DFT results

- 1T-SiTe2 (space group P-3m1, No. 164): r2SCAN+D4 theoretical band gap of the free-standing monolayer 0.00 eV